Computed values

When Mg4STe3 (space group R3m, No. 160) is calculated with DFT-r2SCAN, the lowest optical-branch frequency at the BZ center (negative for an imaginary mode) is 32.96 cm⁻¹.

We ran DD-RSH-CAM on interstitial Lu in Lu2WO6 (space group P2/c) (remark: further charges may be stable) and found that its ε(3+/2+) − Ev is 3.88 eV, its Ec − ε(3+/2+) is 1.96 eV, its ε(2+/1+) − Ev is 5.12 eV and its Ec − ε(2+/1+) is 0.72 eV.

We ran DFT-r2SCAN on Ga4Al2O9 (space group P-3c1, No. 165) and found that its ionisation energy of a hydrogen-like donor is 33.8 meV, its hydrogenic donor radius is 16.8 angstrom and its static dielectric constant for point-charge screening is 12.6.

When CsKCuCl4 (space group P21/m) is calculated with r2SCAN+rVV10, the energy separation to the next valence band of the same spin is 0.01 eV.

We ran r2SCAN+rVV10 on AgZnGaTe3 (space group Cm, No. 8) and found that its calculated density is 5.87 g cm⁻³, its energy above the convex hull of competing phases is 17 meV atom⁻¹ and its cohesive energy is 2.93 eV/atom.

When ScPtAlSi (space group Cmc21, No. 36) is calculated with DFT-r2SCAN, the ⟨V_Bader⟩(Sc) is 11.1 Å3, the ⟨V_Bader⟩(Pt) is 27.8 Å3, the ⟨V_Bader⟩(Al) is 7.6 Å3 and the ⟨V_Bader⟩(Si) is 18.6 Å3.

We ran DFT-r2SCAN on Ca3RhO6 (space group R-3, No. 148) and found that its electric field gradient Vzz at Ca is -1.74 ×10²¹ V/m², its ηQ(Ca) is 0.19, its magnitude of the Ca quadrupole coupling constant is 1.72 MHz and its position of the highest-frequency peak in the calcium NQR spectrum is 0.367 MHz.

When Sc2MnGa5 (space group I4/mmm, No. 139) is calculated with DFT-r2SCAN, the electric field gradient Vzz at Sc is 0.55 ×10²¹ V/m², the ηQ(Sc) is 0.59, the magnitude of the Sc quadrupole coupling constant is 2.93 MHz, the position of the highest-frequency peak in the scandium NQR spectrum is 0.605 MHz, the electric field gradient Vzz at Mn is 1.42 ×10²¹ V/m² and the ηQ(Mn) is 0.10.

When a V_N center in CdC4N2H4Cl2 (space group C2/m, No. 12) (in equilibrium with the phases into which the crystal would decompose) is calculated with r2SCAN+rVV10 with HSE06 band edges, the formation energy at the VBM for charge state +1 is 1.67 eV, the formation energy at the VBM for charge state 0 is 1.66 eV and the formation energy at the VBM for charge state -1 is 4.37 eV.

We ran DFT-r2SCAN on GeRuO3 (space group R-3, No. 148) and found that its calculated density is 7.17 g cm⁻³, its energy above the convex hull of competing phases is 362 meV atom⁻¹ and its cohesive energy is 4.83 eV/atom.

We ran r2SCAN with HSE06 band edges on F on O's site in CaP2O6 (space group Cc) (site 4a at 0.16 0.22 0.65) and found that its ε(1+/1-) − Ev is 4.44 eV and its Ec − ε(1+/1-) is 3.26 eV.

We ran r2SCAN+U on CaYMo2O8 (space group I-4) and found that its highest lattice vibrational frequency is 893 cm⁻¹, its highest long-wavelength LO phonon frequency ωLO is 892 cm⁻¹, its average phonon frequency ⟨ω⟩ is 366 cm⁻¹, its Debye temp. (from avg. phonon frequency) is 702 K, its widest gap in the phonon density of states is 168 cm⁻¹ and its vibrational energy at 0 K is 68.0 meV atom⁻¹.

We ran r2SCAN+U and HSE06 on Sr3CuMnO6 (space group C2/c, No. 15) and found that its electronic dielectric constant is 4.25, its lattice contribution to the static dielectric constant is 8.31, its refractive index n is 2.06, its double refraction is 0.201, its reflectivity below the band gap is 0.120 and its electronic polarisability is 18.0 Å³ per formula unit.

When interstitial Ga in Bi25GaO39 (space group P1) is calculated with DFT-HSE06, the ε(3+/1+) − Ev is 2.16 eV and the Ec − ε(3+/1+) is 1.26 eV.

When GdCu2Zn3 (space group P6/mmm, No. 191) is calculated with DFT-r2SCAN, the real relative permittivity (n² − k²) at 633 nm is -9.3 and the imaginary part of the dielectric constant at a wavelength of 633 nm is 13.

We ran r2SCAN+rVV10 on CsLiZnCl4 (space group P21/m, No. 11) and found that its density of states effective mass for electrons is 0.47 m_e, its conduction band effective density of states Nc at 300 K is 8.1e+18 per cm³, its energy separation to the next conduction band is 0.99 eV, its hole effective mass mh* is 1.8 m_e, its m*_DOS,h is 4.7 m_e and its effective density of states at the valence band edge at 300 K is 2.6e+20 per cm³.